First-principles data

Stillinger-Weber (force field) gives Hg3S2Se (P31m, no. 157) a lowest ω_opt(Γ) (< 0 if imaginary) of 51.37 1/cm.
GFN1-xTB (tight binding) gives Ti6O (P-31m) (-1% uniaxial strain along [11-20]) a lowest ω_opt(Γ) (< 0 if imaginary) of 157.0 1/cm.